compound  space group  method  theoretical electronic band gap [eV]
TlGa2Cl8  C2/m  r2SCAN+rVV10  0.34